Calculated properties

Compound; Symmetry; Case; Method; Remark; Result
Mg3MoN4; Pmn21; interstitial N; HSE06; further charges may be stable; "transition level above valence band (+3/+2) 0.11 eV; transition level below conduction band (+3/+2) 4.14 eV; transition level above valence band (+2/+1) 0.52 eV; transition level below conduction band (+2/+1) 3.74 eV; transition level above valence band (+1/0) 1.49 eV; transition level below conduction band (+1/0) 2.76 eV"
sphalerite-type cadmium telluride; -; Te on the Cd site; DD-RSH-CAM; further charges may be stable; "transition level above valence band (+2/+1) 0.40 eV; transition level below conduction band (+2/+1) 1.57 eV; transition level above valence band (+1/0) 0.68 eV; transition level below conduction band (+1/0) 1.29 eV; transition level above valence band (0/-2) 1.62 eV; transition level below conduction band (0/-2) 0.35 eV"
SrCaF4; R-3m; interstitial Sr; DD-RSH-CAM; further charges may be stable; "transition level above valence band (+2/+1) 11.10 eV; transition level below conduction band (+2/+1) 1.87 eV; transition level above valence band (+1/0) 11.40 eV; transition level below conduction band (+1/0) 1.57 eV"
HfZrO4; Cmmm; N on O's site, site 4g at 0.3 0 0; HSE06; -; "transition level above valence band (0/-1) 1.82 eV; transition level below conduction band (0/-1) 3.49 eV"